r²SCAN with HSE06 band edges predicts that interstitial Zn in columbite-type zinc metavanadate has a (+1/+2) thermodynamic transition level above the valence band edge of 2.81 eV and a (+1/+2) thermodynamic transition level below the conduction band edge of 0.69 eV.
r²SCAN+rVV10 gives Tl2ZnSnBr6 [R-3] a hull distance of 70 meV per atom, a cohesive energy of 2.76 eV atom⁻¹, a theoretical density of 5.69 g/cm3 and a formation energy per atom including spin-orbit coupling of -0.843 eV atom⁻¹.
r²SCAN+rVV10 predicts that tetragonal NbP (001) deposited on tetragonal Th2N2Te (103) has a shortest nearest-neighbor distance across the interface of 2.04 Å.
r²SCAN+rVV10 gives CdCsIBr2 [P21/m] a 4p-projected electron count per Br site in the occupied bands of 5.7 and a bromine 4p band centre (filled states only, valence band top at zero) of -1.30 eV.
r2SCAN predicts that Ni2Hf2Mg3 [Cmmm] has a R(450 nm) of 56 %, a R(550 nm) of 60 %, a R(633 nm) of 63 % and a R(650 nm) of 62 %.
r2SCAN gives Co4Mn [I4/m] a mean atomic volume of 11.4 Å3/atom.
r2SCAN predicts that Cu6YLa5 [Immm] has a minimum yttrium–copper bond distance d_min of 2.98 Å and a minimum lanthanum–copper bond distance d_min of 3.07 Å.
r²SCAN+rVV10 predicts that P6/mmm LaCu2(0001) on Fm-3m MgO(100) has a shortest nearest-neighbor distance across the interface of 2.12 Å and an interfacial dipole shift of 1.52 eV.